Computed values

r2SCAN + SOC run on Ag2BiScS4 (P2/m), holes (remark: The undoped crystal's own electrons and holes change the coefficient by 10 μV/K or more up to 10¹⁸ per cm³ at 900 K, and the second set's often at heavier doping and lower temperature too. Those values hang on the gap, and on giving electrons and holes the same relaxation time. r2SCAN usually makes a gap too narrow. HSE06 gives these bands a gap of 1.15 eV) finished: peak thermoelectric power factor per relaxation time at 300 K for a thermopower magnitude of 100 μV/K or more = 22 ×10¹⁰ W/(m K² s)
r2SCAN+rVV10 run on Y4BiAs2Te (P2/m) finished: elastic tensor component C11 = 134 GPa, elastic tensor component C12 = 35.8 GPa, elastic tensor component C13 = 50.5 GPa, elastic tensor component C22 = 134 GPa, elastic tensor component C23 = 51.5 GPa, elastic tensor component C33 = 120 GPa
r2SCAN+rVV10 run on Pb3GaCl7 (C2/m) finished: Ga-site Vzz = -3.90 ×10²¹ V/m², gallium electric field gradient (EFG) asymmetry parameter = 0.05, absolute value of eQV_zz/h at the gallium nucleus = 16.1 MHz, maximum gallium nuclear quadrupole resonance (NQR) frequency = 8.06 MHz
DFT-HSE06 run on B4P2AsSb (P-4m2) finished: calculated maximum gap around the Fermi energy = 1.368 eV, calculated energy gap between occupied and unoccupied states = 1.368 eV